formula & functional & hole barrier from the first layer into the second [eV] & calculated first layer's gap [eV] & calculated second layer's gap [eV] \\
\hline
LaLuO₃/SrSnO₃ heterojunction on BaSn₀.₇₅Ti₀.₂₅O₃(001) & a dielectric-dependent hybrid with spin–orbit coupling & 0.959 & 6.59 & 4.07 \\